1. cubic Ta$_{3}$Fe in Pm-3n, No. 223: r2SCAN meta-GGA energy above hull 65 meV/atom, cohesive energy 7.12 eV/atom, states at Fermi level 0.67 per eV per atom, unenhanced Sommerfeld coefficient 6.32 mJ/(mol K²), density 15.1 g/cm³, formation energy with spin-orbit coupling 0.014 eV/atom